Simulation summary

- SnCu₄Co (F-43m, #216): HSEsol (remark: not the ground state; doubtful) largest spin moment on one atom 2.021 μB
- beta-O (R-3m): rVV10+SOC largest spin moment on one atom 0.809 μB, largest orbital moment on one atom, in size 0.000 μB, energy relative to the C2/m structure 8.07 meV/atom
- SnNiLa₂O₆ (P4/mmm, #123), P = 4.5 GPa: DFT (r2SCAN) largest spin moment on one atom 1.670 μB
- NdRbS₂ (R-3m, #166): PBEsol+SOC largest spin moment on one atom 2.854 μB, largest orbital moment on one atom, in size 1.807 μB
- MnCa₂SbO₆ (C2/m, #12), sheared by +3.6% between the [001] and [010] axes: r2SCANh (remark: not the ground state) largest spin moment on one atom 3.452 μB
- Ca2NiN2 (I4/mmm), +1.2% shear strain between [001] and [110]: HSEsol largest spin moment on one atom 1.234 μB